Pd5Sb (Cmmm) was studied in r2SCAN, where its ε″ (interband, 0.5 eV) equals 87, its ε″ (interband, 0.75 eV) equals 46, its ε″ (interband, 1 eV) equals 48, its ε″ (interband, 1.25 eV) equals 38, its ε″ (interband, 1.5 eV) equals 28 and its ε″ (interband, 2 eV) equals 20.
AlRhHf (P-62m) was studied in r2SCAN, where its ε″ (interband, 0.5 eV) equals 71, its ε″ (interband, 0.75 eV) equals 27, its ε″ (interband, 1 eV) equals 23, its ε″ (interband, 1.25 eV) equals 18, its ε″ (interband, 1.5 eV) equals 15 and its ε″ (interband, 2 eV) equals 22.
AuPd3Sb6Te2 (R-3) was studied in r2SCAN, where its ε″ (interband, 3 eV) equals 19 and its ε″ (interband, 5 eV) equals 6.1.
Within r2SCAN, LaY2Ir2PtZn3 (Amm2) is found to have an ε″ (interband, 3 eV) of 15 and an ε″ (interband, 5 eV) of 7.0.